First-principles data

| Crystal | Space group | Case | Functional | Result |
|---|---|---|---|---|
| CsO8 | C2/m | - | HSE06 hybrid DFT | calculated direct band gap 0.12 eV |
| C3CoN3Sr3 | P63/m | - | HSE06 with spin–orbit coupling | 900 K thermoelectric power (TEP) without doping -650 μV/K |
| alpha-Al2O3 | R-3c | Y-on-Al substitution | DD-RSH-CAM | 0–0 transition energy for electron capture starting from charge state +1 8.26 eV; Franck-Condon shift d_FC for capture of an electron by a center of charge +1 1.97 eV; mean energy of the phonons coupled to electron capture by a center of charge +1 75 meV; lower-bound Huang-Rhys factor for capture of an electron by the defect with charge +1 26.1; classical ΔE_b for nonradiative electron capture at charge +1 5.03 eV; emission peak energy for radiative electron capture in charge state +1 6.29 eV |
| SnSi4C5 | P3m1 | - | DFT (PBEsol) | bulk elastic modulus 198 GPa |